Computed values

GGA-PBEsol gives Ba4SrCdO6 (space group Pmmm) a cell volume of 223.4 Å³ and a number of atoms in the cell of 12.
vdW-DF3-opt1 gives Cd3S2Te (space group R3m) a unit cell volume (hexagonal axes) of 505.6 Å³ and a number of atoms in the cell of 18.